AlMg5Pd (P4/mmm), neutral Pd on the Al site, 56-atom supercell / DFT (r2SCAN) / average outward movement of the atoms coordinating the defect site: -0.074 Å / maximum change in position of a host atom: 0.142 Å